Simulation summary

Within HSE06, TiGeO$_{4}$ (space group I$\bar{4}$m2, #119) is found to have a cell volume (12 atoms) of 130.8 Å³.